Crystal; Space group; Theory; Result
Ba6Pd5O15; No. 155; r²SCAN; "unit cell volume (hexagonal axes) 1195 Å³; number of formula units Z 3"
Ir8FeCo; No. 65; MACE-MPA-0 (machine-learned potential); "unit cell volume 278.8 Å³; number of atoms in the cell 20"